Q: What does DD-RSH-CAM with spin-orbit coupling give for Mg2Te3O8 (C2/c)?
A: The calculated bandgap is 6.09 eV.

Task: estimate the PBEsol result for AlCu2Ta (P63/mmc).
Answer: mean atomic volume 13.9 Å³ per atom

Q: What does GW (G0W0 from PBEsol) give for GeSi7 (Cm) (+1.6% equibiaxial strain in (010))?
A: The calculated bandgap is 0.92 eV.

Task: estimate the r²SCAN result for FeSeS (P21/c).
Answer: ratio of bulk modulus to shear modulus 1.19, longitudinal elastic wave velocity (vl) 6.89 km/s, shear-wave speed cs 4.33 km/s, mean acoustic wave velocity 4.77 km/s, TD 577 K and κph,min 1.4 W m-1 K-1